Re7OsAl8Si8 (I4mm) by r²SCAN -> unit-cell volume 645.1 Å³, number of formula units Z 2
orthorhombic V11Mn (Immm) by r²SCAN -> unit-cell volume 310.8 Å³, number of formula units Z 2, volume per atom 12.95 Å³
K2MoO4 (C2/m) by r²SCAN -> unit-cell volume 506.9 Å³, number of formula units Z 4
trigonal AuAlSe2 (P3m1) by MACE-MPA-0 (machine-learned potential) -> unit-cell volume (4 atoms) 102.1 Å³
cubic ZnTa2N4 (Fd-3m) by r²SCAN -> unit-cell volume 664.7 Å³, number of formula units Z 8
tetragonal CuAuAgIn (I-4m2) by GGA-PBEsol -> unit-cell volume (8 atoms) 131.6 Å³
rock-salt indium phosphide (Fm-3m) by GFN1-xTB (tight binding) -> unit-cell volume (Z = 4) 160.9 Å³
rhombohedral tungsten disulfide by MACE-MPA-0+D3(BJ) (machine-learned potential) -> unit-cell volume (hexagonal axes, Z = 3) 159.1 Å³
orthorhombic ordered Zr0.25Ti0.75Si (Cmc2_1) by PET-OMat-S (machine-learned potential) -> unit-cell volume 503.3 Å³, number of atoms in the cell 32, volume per atom 15.73 Å³
HfFeSi (P4/nmm) by r²SCAN -> unit-cell volume (Z = 2) 89.25 Å³
cubic Ir2Si (Fm-3m) by SCAN -> unit-cell volume (12 atoms) 171.5 Å³
Y2Zr2Rh3 (R-3m) by GGA-PBEsol -> unit-cell volume (hexagonal axes) 433.4 Å³, number of formula units Z 3